DFT results

According to HSE06, sulfur substituting for oxygen in β-Mg2P2O7 [C2/m, No. 12] (Wyckoff position 8j (0.23, 0.15, 0.22)) has a trap level E_t − E_v (2+/+) of 1.63 eV, a trap depth E_c − E_t (2+/+) of 5.87 eV, a trap level E_t − E_v (+/0) of 1.63 eV and a trap depth E_c − E_t (+/0) of 5.86 eV.

At the r²SCAN+U level, a neutral barium-site vacancy in Ba2LaTi3O9 [Cmmm, No. 65] (Ba-rich) shows a formation energy of the unrelaxed defect of 4.41 eV and a Δμ_tot of -2.1 μ_B.

According to r²SCAN, Ti4NbIn3 [I4/mmm, No. 139] has an enthalpy of formation of -0.2 eV per atom.

At the r²SCAN level, ordered In0.5Ga0.5N [I-42d, No. 122] (absolute temperature 600 K) shows a phononic part of the thermal conductivity of 27 W/mK, a κ_lat without phonon-isotope scattering of 27 W/mK, a polycrystalline lattice thermal conductivity (100 nm grain size) of 14 W/mK, a lattice component of thermal diffusivity of 9.4 mm²/s, a constant-volume volumetric heat capacity ρc_v of 2.86 MJ/(m³ K) and an anharmonic phonon line width in % of frequency (heat-capacity-weighted average) of 0.67.

At the r²SCAN level, Ba5Bi2O9Cl2 [P6_3/mmc, No. 194] shows a volume of 22 Å³/atom.

At the r²SCAN level, the complex formed by fluorine substituting for oxygen and carbon substituting for oxygen in α-quartz SiO2 (remark: C_O–F_O(0) has rearranged away from the named sites) shows an E_b for C_O′ + F_O• → (C_O-F_O)× (positive = bound) of 4.16 eV.

According to r²SCAN, RbTlGaAlS4 [C2/c, No. 15] has an enthalpy of formation of -1.2 eV per atom.

According to r²SCAN, TaNbVRu [F-43m, No. 216] has a total magnetic moment per atom of 0.2 μB/atom.